First-principles data

With r2SCAN, we obtain for triclinic C₆H₂₈N₆S₆Si₂ [P1̄, #2] a static k value of 5.5.
With r²SCAN and r²SCAN+rVV10, we obtain for orthorhombic cesium tribromide [Pnma, #62] a static k value of 6.3.
Calculations on tetragonal K₂ScSi₄O₁₀F [I4/m, #87] with r2SCAN yield a static k value of 6.2.
Calculations on HfTiN2O [I4mm] (+1.6% biaxial strain in the (110) plane) with PBEsol (remark: doubtful) yield a static k value of 27.9.
Calculations on orthorhombic Cd₂Mg₂STeSe₂ [Amm2, #38] with r2SCAN yield a static k value of 8.4.
Calculations on monoclinic LiAg₃Ru₂O₆ [C2/m, #12] with PBEsol+U yield a static k value of 13.9.
With r²SCAN+U and HSE06, we obtain for cubic Ba₄MnSn₃O₁₂ [Im3̄m, #229] a static k value of 23.2.
With r2SCAN, we obtain for K2TeSOF4 [Cm] a static k value of 5.7.
Calculations on orthorhombic Bi₂GeO₅ [Cmc2₁, #36] with r2SCAN yield a static k value of 32.6.
Calculations on cubic BAs [F-43m] with AM05 yield a static k value of 9.9.
Calculations on Sr2Cu2SeSF2 [P4mm] with r2SCAN yield a static k value of 12.4.
Calculations on Li2PtO3 [C2/m] with r2SCAN yield a static k value of 17.8.